TiPtSi [P6₃mc, No. 186] | PBEsol | energy of formation: -1.0 eV per atom
RbK₂CdF₅ [Immm, No. 71] | r2SCAN | electron mass (along a): 0.54 m_e | electron mass (along c): 0.56 m_e | electron mass (along b): 0.57 m_e